Calculated properties

ordered Hg<sub>0.75</sub>Zn<sub>0.25</sub>S<sub>0.25</sub>Te<sub>0.75</sub> (space group R3m)
functional: Stillinger-Weber (force field)
bulk modulus: 49 GPa

SrHf<sub>20</sub>Se<sub>12</sub> (space group P2<sub>1</sub>/m)
functional: DFT-r2SCAN
volume: 22.0 Å³ per atom

Ca<sub>2</sub>FeMo<sub>3</sub>O<sub>12</sub> (space group C2/c)
functional: r2SCAN+U
volume: 12.3 Å³ per atom

Ba<sub>2</sub>Mg<sub>4</sub>AgGe<sub>3</sub> (space group P-4m2)
functional: DFT-r2SCAN
unscreened plasma energy of free electrons: 3.05 eV
least unscreened plasma energy over polarisations: 1.36 eV
lowest plasmon: 11.37 eV
sunlight absorbed by an opaque piece: 52 %
daylight through a 10 nm film: 34 %
width of hyperbolic range: 0.20 eV

ErMoO<sub>4</sub>F (space group P2<sub>1</sub>/c), O-on-F antisite defect (OF)
functional: r2SCAN with HSE06 band edges
remark: 4f levels left out
transition level above valence band (+3/+2): 0.39 eV
transition level below conduction band (+3/+2): 4.85 eV
transition level above valence band (+2/+1): 1.17 eV
transition level below conduction band (+2/+1): 4.07 eV
transition level above valence band (+1/0): 1.59 eV
transition level below conduction band (+1/0): 3.65 eV

Zr<sub>3</sub>Ni<sub>2</sub>Zn<sub>9</sub> (space group Immm)
functional: DFT-r2SCAN
electrons per atom (filled shells, Zr 4d): 3.6
band centre from the Fermi level (filled shells, Zr 4d): -1.94 eV
electrons per atom (filled shells, Ni 3d): 9.0
band centre from the Fermi level (filled shells, Ni 3d): -1.94 eV
electrons per atom (filled shells, Zn 3d): 9.9
band centre from the Fermi level (filled shells, Zn 3d): -7.43 eV

La2Au5Al8Si2 (space group Cmmm), (170) surface, ending in AlSi over Al
functional: DFT-r2SCAN
work function: 4.14 eV

Cu2CdSiSe2S2 (space group C2), Se vacancy
functional: DD-RSH-CAM
transition level above valence band (+2/0): 0.69 eV
transition level below conduction band (+2/0): 1.72 eV
transition level above valence band (0/-1): 2.32 eV
transition level below conduction band (0/-1): 0.08 eV

Cs<sub>2</sub>Ni<sub>2</sub>Cr<sub>3</sub>O<sub>12</sub> (space group P2<sub>1</sub>3), temperature: 300
functional: Boltzmann equation in PET-OMat, on a structure that the potential relaxed and DFT didn't
mean lattice thermal conductivity at 300 K by the Boltzmann equation in a learned potential: 1.01 W/(m K)
lattice thermal conductivity in its best direction at 300 K by the Boltzmann equation in a learned potential: 1.01 W/(m K)
lattice thermal conductivity in its worst direction at 300 K by the Boltzmann equation in a learned potential: 1.01 W/(m K)
ratio of the best direction's lattice thermal conductivity to the worst's at 300 K by the Boltzmann equation in a learned potential: 1.00
mean lattice thermal conductivity with one isotope of each element at 300 K by the Boltzmann equation in a learned potential: 1.01 W/(m K)
mean width of the phonons, as a share of their frequency, at 300 K by the Boltzmann equation in a learned potential: 3.94 %

copper selenophosphate (space group I-42m), Zn-for-Cu substitution (ZnCu), Wyckoff 4d, x = 0, y = 0.5, z = 0.25, most favourable chemical potentials for this defect
functional: r2SCAN with HSE06 band edges
remark: further charges may be stable
formation energy with Fermi level at valence band top (charge +1): 0.26 eV
formation energy with Fermi level at valence band top (charge 0): 1.18 eV

YAg<sub>2</sub>Ga (space group P6<sub>3</sub>/mmc)
functional: DFT-r2SCAN
colour CIELAB (L*): 73
colour CIELAB (a*): -2
colour CIELAB (b*): -2
colour CIELAB (C*): 3

YCoRuGe<sub>2</sub>(100) (space group I-4m2), film thickness 8.1 Å
functional: DFT-PBEsol
mean distance to the nearest neighbour: 2.459 Å
distance between the film's outermost nuclei: 6.427 Å
shortest distance between two atoms: 2.310 Å

TaCo<sub>4</sub>Al<sub>3</sub> (space group I4/mmm), Ga-for-Al substitution (GaAl) (site 2 of 2), sublattice concentration 1/12
functional: DFT-PBEsol
substitution energy: 0.47 eV

amorphous Hf2Si2O5N2, As on Si's site, mean over sites
functional: DFT-HSE06
remark: this method missed its lab check in oxides; a learned potential made the glass; only 3 of 6 sites gave a value
vertical level above valence band (charge -1 to 0): 0.22 eV
vertical level below conduction band (charge -1 to 0): 4.18 eV

CsCo2RhCl8 (space group R-3)
functional: r2SCAN+U+rVV10
energy of formation: -1.16 eV per atom

SrAu<sub>2</sub>SnS<sub>4</sub> (space group I222)
functional: r2SCAN and r2SCAN+rVV10
static permittivity: 13.2

silver(I) nitrate (space group P2<sub>1</sub>2<sub>1</sub>2)
functional: DFT-r2SCAN
hole mass (along a): 3.3 m_e
hole mass (along c): 4.1 m_e
hole mass (along b): 6.9 m_e

CaRu<sub>2</sub>Zn<sub>2</sub>B (space group P4/mmm)
functional: PET-OMat-S (machine-learned potential)
bulk modulus: 111 GPa

CaVMnP2 (space group I-4m2)
functional: DFT-HSE06
calculated gap of one spin: 0.82 eV

diindium pentatelluride (space group I4/m), T = 300 K
functional: r2SCAN+rVV10
cubic forces at classical thermal displacements percent of harmonic: 20
four phonon percent of heat carrying phonons scattering: 12
tunnelling percent of conductivity: 2

Ta<sub>4</sub>Nb<sub>3</sub>Mn (space group P4/mmm)
functional: DFT-r2SCAN
energy of formation: 0.02 eV per atom

Sc5GaS4 (space group I4/m)
functional: DFT-HSE06
calculated band gap: 0.00 eV

LaRh<sub>2</sub>In<sub>2</sub>B (space group P4/mmm)
functional: DFT-HSE06
lowest optical phonon at the zone centre (negative if imaginary): 82.51 cm⁻¹

ordered In<sub>0.5</sub>Ga<sub>0.25</sub>Al<sub>0.25</sub>Se (space group C2), (001)-plane biaxial strain: +4.5%
functional: MVS
calculated band gap: 1.68 eV

Pu2Cl8F (space group P-1)
functional: r2SCAN+rVV10
nearest neighbours (Pu–F): 2.27 Å
nearest neighbours (Pu–Cl): 2.48 Å
nearest neighbours (Cl–Cl): 2.62 Å

HfTi<sub>3</sub>C<sub>3</sub>Si (space group R3m), uniaxial strain ε = +1% along [0001]
functional: DFT (LDA)
density of states within about 0.2 eV of the Fermi level: 0.311 states/eV per atom

ordered Cd<sub>0.75</sub>Zn<sub>0.25</sub>Te (space group I-42m)
functional: r2SCAN+rVV10 and r2SCAN
elastic constant (C11): 57.9 GPa
elastic constant (C12): 38.7 GPa
elastic constant (C13): 38.7 GPa
elastic constant (C33): 57.5 GPa
elastic constant (C44): 22.0 GPa
elastic constant (C66): 22.2 GPa

Hg<sub>4</sub>CdAs<sub>2</sub>I<sub>4</sub> (space group P2<sub>1</sub>)
functional: r2SCAN+rVV10
mean Bader charge (Hg): 0.28 e
mean Bader charge (Cd): 0.81 e
mean Bader charge (As): -0.02 e
mean Bader charge (I): -0.48 e

MgHfPtZn (space group F-43m)
functional: DFT-r2SCAN
density of states within about 0.2 eV of the Fermi level: 0.426 states/eV per atom
mean Fermi velocity: 4.558 10⁵ m/s
Drude plasma energy (mean over directions): 3.917 eV
resistivity times mean free path, ρλ (mean over directions): 15.29 10⁻¹⁶ Ω m²

C<sub>12</sub>H<sub>11</sub>HgI<sub>2</sub>N<sub>9</sub>O (space group P-1)
functional: r2SCAN+rVV10
volume: 12.4 Å³ per atom

B<sub>3</sub>N<sub>2</sub>P (space group Fmm2), at p = 2 GPa
functional: PBE0
calculated smallest direct gap: 2.040 eV
median energy of the optical transitions: 7.110 eV

Co<sub>4</sub>PdPt<sub>4</sub> (space group I4/mmm)
functional: DFT-r2SCAN
nearest neighbours (Co–Co): 2.36 Å
nearest neighbours (Pt–Pt): 2.62 Å
nearest neighbours (Pd–Pt): 2.71 Å